Calculated properties

Within BEEF-vdW, Cu4ZnAl [C2/m] is found to have a unit cell volume (12 atoms) of 156.0 Å³ and a volume per atom of 13.00 Å³.
SbGaO3 [Pm-3m] was studied in MACE-MPA-0 (machine-learned potential), where its unit-cell volume equals 58.88 Å³ and its number of atoms in the cell equals 5.
Within r2SCAN+U+rVV10, InMn2TlCl6 [C2/c] is found to have a unit cell volume (Z = 4) of 1142 Å³.
Within PET-OMAD-S (machine-learned potential), baddeleyite-type TiO2 is found to have a unit-cell volume of 114.4 Å³ and a number of formula units Z of 4.
Within PBE, AuInK6S4 [R-3] is found to have a unit-cell volume (hexagonal axes) of 1262 Å³ and a number of formula units Z of 3.
Within PET-MAD-S 1.6 (machine-learned potential), Ga2La4N [I4/mmm] is found to have a volume of the unit cell (14 atoms) of 389.3 Å³.
In5Li2As3Te4 [Cmc21] was studied in r2SCAN+rVV10, where its unit-cell volume (56 atoms) equals 1708 Å³.
C4Cl3CoO4Si [R3] was studied in r2SCAN+D3(BJ), where its cell volume V (hexagonal axes, 39 atoms) equals 732.7 Å³.
Within PBE, Co5Ca4AsP4 [Cmcm] is found to have a cell volume of 929.0 Å³ and a number of atoms in the cell of 56.
Zn3Mg2Te5 [Imm2] was studied in PBEsol, where its unit-cell volume equals 601.2 Å³ and its number of formula units Z equals 2.
Within optB86b-vdW, In2PdI8 [C2/m] is found to have a conventional cell volume (22 atoms) of 904.6 Å³.
Within PET-OMat-S (machine-learned potential), Ni3Ag3Sn2 [Pmm2] is found to have a volume of the conventional unit cell of 128.8 Å³ and a number of formula units Z of 1.
ZnAl2C [R-3m] was studied in MACE-MPA-0 (machine-learned potential), where its unit cell volume (hexagonal axes) equals 177.1 Å³ and its number of atoms in the cell equals 12.
Within r²SCAN, Cu7Rb2Te2S4 [Cmm2] is found to have a volume of the conventional unit cell (30 atoms) of 615.6 Å³ and a volume per atom of 20.52 Å³.
Ga3CuSc2 [P3m1] was studied in r²SCAN, where its unit cell volume (6 atoms) equals 103.1 Å³.
Within r²SCAN, Na2Se [P-62m] is found to have a cell volume of 213.0 Å³ and a number of formula units Z of 3.